Calculated properties

Q: What does r²SCAN give for NiPt2 (space group I4/mmm)?
A: The magnetic moment per formula unit is 1.68 μB.